DFT results

HSE06 + SOC predicts that SrBiO3 (space group C2/m) has a undoped conductivity over relaxation time (600 K) of 0.00073 ×10¹⁸ per Ω m s and a undoped conductivity over relaxation time (900 K) of 0.030 ×10¹⁸ per Ω m s.
r²SCAN predicts that ordered VW₀.₅Mo₀.₅ (space group Fm3̄m, #225) has a unscreened plasma energy of free electrons of 7.75 eV, a lowest plasmon of 11.35 eV, a sunlight absorbed by an opaque piece of 34 %, a daylight through a 10 nm film of 16 % and a mean interband ε2 from 800 to 2500 nm of 29.
r²SCAN with HSE06 band edges predicts that F on O's site in Cu2ScInO4 (space group P-3m1) (site 2d at 1/3 2/3 0.09, in the growth that favours it most) (remark: further charges may be stable) has a formation energy with Fermi level at valence band top (charge +1) of 0.32 eV and a formation energy with Fermi level at valence band top (charge 0) of 2.36 eV.
r²SCAN gives a (0 0 1)-oriented surface of Aurivillius-phase barium bismuth tantalate (space group I4/mmm, #139) (BaO-terminated, with 2 O beneath, from the bulk band edges) a surface electron affinity of 0.65 eV.